{"compound": "amorphous ZrO2-TiO2-La2O3-SrO (molar ratio 46.3:28.2:13:12.4)", "method": "r²SCAN+rVV10", "remark": "a learned potential made the glass", "mass per unit volume [g/cm3]": 5.143, "E-modulus [GPa]": 105.307, "⟨CN_cation⟩": 6.322, "mean bond length [Å]": 2.232, "formation energy per atom (E_form) [eV atom⁻¹]": -3.590}